First-principles data

At the r2SCAN level, In5Ga2Sn4 (P2/m) shows a unit cell volume of 280.6 Å³, a number of formula units Z of 1 and a volume per atom of 25.51 Å³. At the r2SCAN level, TlIn2F4 (P1) shows a cell volume V (Z = 2) of 264.7 Å³. At the r2SCAN+U level, YbCu2Mo3O12 (P21/m) shows a cell volume V (Z = 2) of 486.7 Å³. According to Stillinger-Weber (force field), Zn4TeSSe2 (Cm) has a unit-cell volume of 754.2 Å³ and a number of formula units Z of 4.